First-principles data

## Y₂SrS₄ [Pnma], substitutional Li on the Sr site, in the growth that favours it most
r²SCAN with HSE06 band edges results
remark: further charges may be stable
formation energy ΔEf with the Fermi level at the center of the bandgap: 0.41 eV